First-principles data

At the r2SCAN+rVV10 level, BiOCl (R-3m) shows a cell volume V (hexagonal axes) of 381.6 Å³, a number of atoms in the cell of 18 and a volume per atom of 21.20 Å³.
According to hybrid DFT (HSE06), CaW2O7 (R-3m) has a volume of the conventional unit cell (hexagonal axes) of 752.4 Å³ and a number of atoms in the cell of 30.
At the PET-OMAD-S (machine-learned potential) level, Al2TaC2 (C2/c) shows a unit cell volume of 234.7 Å³ and a number of formula units Z of 4.
At the r2SCAN+rVV10 level, LaCuOS (P4/nmm) shows a unit cell volume (8 atoms) of 133.2 Å³ and a volume per atom of 16.65 Å³.